First-principles data

[r²SCAN+rVV10] alpha-GeSe in Pnma: volume of the conventional unit cell = 190.2 Å³, number of formula units Z = 4
[r²SCAN] O5Si2Zn in #4: volume of the conventional unit cell = 430.4 Å³, number of formula units Z = 4
[PBE] CN2TeZn6 in #31: volume of the conventional unit cell = 394.4 Å³, number of formula units Z = 2
[r²SCAN+rVV10] Ag2Br6Tc in #148: volume of the conventional unit cell (hexagonal axes) = 719.5 Å³, number of atoms in the cell = 27
[PBEsol] Fe2PdPt in #47: volume of the conventional unit cell (4 atoms) = 53.25 Å³
[r²SCAN] Fe5IrTi6 in #65: volume of the conventional unit cell = 322.6 Å³, number of formula units Z = 2
[r²SCAN] C4NbTa2V in #123: volume of the conventional unit cell (8 atoms) = 85.63 Å³
[r²SCAN] H6LiNa2Rh in #164: volume of the conventional unit cell (Z = 1) = 115.3 Å³, volume per atom = 11.53 Å³